DFT results

We ran HSE06 on the point defect S_{O} in amorphous O60In40 (remark: this method failed its lab check; a learned potential made the glass; often metastable) and found that its σ of ε(+2/+1) − E_VBM over sites is 0.31 eV.
We ran HSE06 on the point defect Cu_{Sn} in amorphous O66.67Sn33.33 (remark: this method failed its lab check; a learned potential made the glass) and found that its σ of ε(0/-1) − E_VBM over sites is 0.27 eV, its σ of ε(-1/-2) − E_VBM over sites is 0.26 eV and its σ of ε(0/-2) − E_VBM over sites is 0.15 eV.
We ran HSE06 on the point defect Vac_{Al} in amorphous O60La20Al20 (remark: this method failed its lab check; a learned potential made the glass) and found that its σ of ε(-1/-2) − E_VBM over sites is 0.19 eV, its σ of ε(-2/-3) − E_VBM over sites is 0.20 eV and its σ of ε(-1/-3) − E_VBM over sites is 0.13 eV.
When interstitial C in amorphous La2O3 is calculated with HSE06 (remark: this method failed its lab check; a learned potential made the glass; often metastable), the σ of ε(+1/0) − E_VBM over sites is 0.18 eV, the σ of ε(0/-1) − E_VBM over sites is 0.34 eV, the σ of ε(-1/-2) − E_VBM over sites is 0.11 eV, the σ of ε(+1/-1) − E_VBM over sites is 0.25 eV and the σ of ε(0/-2) − E_VBM over sites is 0.17 eV.